Cs3Fe2S4 (Pnma), at 300 K / r2SCAN+rVV10 / median group speed of heat-carrying modes in the direction of best heat conduction 1.2 km/s / median relaxation time τ of the heat carriers in the direction of maximum thermal conductivity 1.6 ps
TaS3 (tantalum trisulfide) (C2/m), temperature: 600 K / r2SCAN+rVV10 / median group speed of heat-carrying modes in the direction of best heat conduction 2.2 km/s / median relaxation time τ of the heat carriers in the direction of maximum thermal conductivity 7.1 ps